{"formula": "V3Cr3Ge2", "sg": "R32, No. 155", "xc": "r²SCAN", "E_above_hull [meV atom⁻¹]": 41, "cohesive energy (E_coh) [eV/atom]": 4.24, "DOS at EF [per eV per atom]": 0.44, "bare Sommerfeld coefficient [mJ/(mol K²)]": 8.32, "density [g/cm^3]": 7.51}
{"formula": "La3PtNTe", "sg": "P21/m, No. 11", "xc": "r²SCAN+rVV10", "E_above_hull [meV atom⁻¹]": 101, "cohesive energy (E_coh) [eV/atom]": 5.83, "DOS at EF [per eV per atom]": 0.28, "bare Sommerfeld coefficient [mJ/(mol K²)]": 3.96, "density [g/cm^3]": 6.84, "formation energy per atom including spin-orbit coupling [eV/atom]": -1.468}
{"formula": "CaNbNO2", "sg": "P4mm, No. 99", "xc": "r²SCAN", "minimum optical phonon frequency ω_min at the Γ point (imaginary modes negative) [1/cm]": 136.6, "Grüneisen parameter at 300 K": 0.562, "heat capacity at 300 K under constant pressure [J/(mol K)]": 96.95, "standard entropy at 298.15 K [J/(mol K)]": 103.90}
{"formula": "Ti2AlC MAX phase", "sg": "P63/mmc", "case": "-3% uniaxial strain along [1-100]", "measured": "unstrained Ti2AlC (MAX phase, P63/mmc): Sommerfeld coefficient 4.6 mJ/(mol K²) (low-temperature heat capacity)", "xc": "PBEsol+DMFT", "electronic specific heat coefficient Cel/T [mJ/(mol K²)]": 3.420}
{"formula": "MnZn8", "sg": "I4/mmm, No. 139", "xc": "r²SCAN", "E_above_hull [meV atom⁻¹]": 24, "cohesive energy (E_coh) [eV/atom]": 1.69, "DOS at EF [per eV per atom]": 0.29, "bare Sommerfeld coefficient [mJ/(mol K²)]": 6.21, "density [g/cm^3]": 7.58}
{"formula": "Ag6Cu6Sb4TeSe12", "sg": "I-43m, No. 217", "xc": "r²SCAN+rVV10", "E_above_hull [meV atom⁻¹]": 93, "cohesive energy (E_coh) [eV/atom]": 3.21, "DOS at EF [per eV per atom]": 0.82, "bare Sommerfeld coefficient [mJ/(mol K²)]": 56.3, "density [g/cm^3]": 5.94, "formation energy per atom including spin-orbit coupling [eV/atom]": -0.102}
{"formula": "La8SnSb5", "sg": "I-4, No. 82", "xc": "r²SCAN+rVV10", "E_above_hull [meV atom⁻¹]": 1, "cohesive energy (E_coh) [eV/atom]": 4.93, "DOS at EF [per eV per atom]": 1.09, "bare Sommerfeld coefficient [mJ/(mol K²)]": 35.8, "density [g/cm^3]": 6.70, "formation energy per atom including spin-orbit coupling [eV/atom]": -1.274}
{"formula": "BaPd2In", "sg": "Pmmn, No. 59", "xc": "r²SCAN", "E_above_hull [meV atom⁻¹]": 0.0, "cohesive energy (E_coh) [eV/atom]": 3.86, "DOS at EF [per eV per atom]": 0.34, "bare Sommerfeld coefficient [mJ/(mol K²)]": 3.20, "density [g/cm^3]": 7.45}
{"formula": "YScSe3", "sg": "Pnma, No. 62", "xc": "r²SCAN", "heat capacity Cv at 50 K [J/(mol K)]": 42.5, "heat capacity Cv at 100 K [J/(mol K)]": 85.5, "heat capacity Cv at 200 K [J/(mol K)]": 112.0, "heat capacity Cv at 298 K [J/(mol K)]": 118.5, "heat capacity Cv at 600 K [J/(mol K)]": 123.0, "heat capacity Cv at 1000 K [J/(mol K)]": 124.0}
{"formula": "Y8PtGe3Te4", "sg": "R-3m, No. 166", "xc": "r²SCAN+rVV10", "E_above_hull [meV atom⁻¹]": 53, "cohesive energy (E_coh) [eV/atom]": 5.34, "DOS at EF [per eV per atom]": 0.37, "bare Sommerfeld coefficient [mJ/(mol K²)]": 13.9, "density [g/cm^3]": 6.24, "formation energy per atom including spin-orbit coupling [eV/atom]": -1.396}
{"formula": "Pd2AuIn", "sg": "P4/mmm, No. 123", "xc": "PBEsol+DMFT", "electronic specific heat coefficient Cel/T [mJ/(mol K²)]": 1.712}
{"formula": "NbNi15Sn4", "sg": "P4/mmm", "xc": "r²SCAN", "E_above_hull [meV atom⁻¹]": 0.0, "cohesive energy (E_coh) [eV/atom]": 4.63, "DOS at EF [per eV per atom]": 0.20, "bare Sommerfeld coefficient [mJ/(mol K²)]": 9.6, "density [g/cm^3]": 9.67, "formation energy per atom including spin-orbit coupling [eV/atom]": -0.165}
{"formula": "In3GaAl2As6", "sg": "Pmm2, No. 25", "xc": "GGA-PBEsol", "minimum optical phonon frequency ω_min at the Γ point (imaginary modes negative) [1/cm]": 44.30, "coefficient of linear expansion at 300 K averaged over the three principal axes [ppm/K]": 4.527, "Grüneisen parameter at 300 K": 0.564, "heat capacity at 300 K under constant pressure [J/(mol K)]": 278.8, "standard entropy at 298.15 K [J/(mol K)]": 416.3}
{"formula": "Li2Mg2PdPtSn2", "sg": "P-4m2", "xc": "r²SCAN", "E_above_hull [meV atom⁻¹]": 3, "cohesive energy (E_coh) [eV/atom]": 3.51, "DOS at EF [per eV per atom]": 0.27, "bare Sommerfeld coefficient [mJ/(mol K²)]": 5.04, "density [g/cm^3]": 7.45, "formation energy per atom including spin-orbit coupling [eV/atom]": -0.641}
{"formula": "Fe2CoNiB4", "sg": "Amm2, No. 38", "case": "ε_biax = +1% in the (010) plane", "xc": "PBEsol+DMFT", "electronic specific heat coefficient Cel/T [mJ/(mol K²)]": 25.256}
{"formula": "Sr2MnAsO6", "sg": "I4/m", "xc": "r²SCAN+U", "phonon entropy Sph(50 K) [J/(mol K)]": 10, "phonon entropy Sph(100 K) [J/(mol K)]": 48, "phonon entropy Sph(200 K) [J/(mol K)]": 133, "phonon entropy Sph(298 K) [J/(mol K)]": 205, "phonon entropy Sph(600 K) [J/(mol K)]": 358, "phonon entropy Sph(1000 K) [J/(mol K)]": 480}
{"formula": "ScNi4Ag", "sg": "F-43m, No. 216", "xc": "PBEsol+DMFT", "electronic specific heat coefficient Cel/T [mJ/(mol K²)]": 33.990}
{"formula": "Ni5Pt6In", "sg": "P2/m, No. 10", "xc": "r²SCAN", "E_above_hull [meV atom⁻¹]": 35, "cohesive energy (E_coh) [eV/atom]": 5.17, "DOS at EF [per eV per atom]": 0.81, "bare Sommerfeld coefficient [mJ/(mol K²)]": 23.0, "density [g/cm^3]": 15.74, "formation energy per atom including spin-orbit coupling [eV/atom]": -0.172}
{"formula": "La3Mg3PdPt2", "sg": "P-62m, No. 189", "xc": "r²SCAN", "E_above_hull [meV atom⁻¹]": 0.0, "cohesive energy (E_coh) [eV/atom]": 4.46, "DOS at EF [per eV per atom]": 0.75, "bare Sommerfeld coefficient [mJ/(mol K²)]": 15.93, "density [g/cm^3]": 7.67, "formation energy per atom including spin-orbit coupling [eV/atom]": -0.851}
{"formula": "Nb4FeIr3", "sg": "I4/mmm, No. 139", "xc": "PBEsol+DMFT", "electronic specific heat coefficient Cel/T [mJ/(mol K²)]": 24.064}
{"formula": "AgAuF6", "sg": "R-3, No. 148", "xc": "r²SCAN", "heat capacity Cv at 50 K [J/(mol K)]": 54.4, "heat capacity Cv at 100 K [J/(mol K)]": 103.2, "heat capacity Cv at 200 K [J/(mol K)]": 152.0, "heat capacity Cv at 298 K [J/(mol K)]": 172.8, "heat capacity Cv at 600 K [J/(mol K)]": 192.0, "heat capacity Cv at 1000 K [J/(mol K)]": 196.8}
{"formula": "Na4Sc3PaSe8", "sg": "R-3m", "xc": "r²SCAN", "E_above_hull [meV atom⁻¹]": 22, "cohesive energy (E_coh) [eV/atom]": 4.43, "DOS at EF [per eV per atom]": 0.52, "bare Sommerfeld coefficient [mJ/(mol K²)]": 19.5, "density [g/cm^3]": 4.73, "formation energy per atom including spin-orbit coupling [eV/atom]": -1.747}
{"formula": "Fe4CoPt3", "sg": "I4/mmm", "xc": "r²SCAN", "E_above_hull [meV atom⁻¹]": 56, "cohesive energy (E_coh) [eV/atom]": 5.31, "DOS at EF [per eV per atom]": 0.85, "bare Sommerfeld coefficient [mJ/(mol K²)]": 16.00, "density [g/cm^3]": 13.46, "formation energy per atom including spin-orbit coupling [eV/atom]": -0.246}
{"formula": "In2SSe2", "sg": "Imm2, No. 44", "xc": "GGA-PBEsol", "minimum optical phonon frequency ω_min at the Γ point (imaginary modes negative) [1/cm]": 53.54, "coefficient of linear expansion at 300 K averaged over the three principal axes [ppm/K]": 10.91, "Grüneisen parameter at 300 K": 0.528, "heat capacity at 300 K under constant pressure [J/(mol K)]": 118.75, "standard entropy at 298.15 K [J/(mol K)]": 199.90}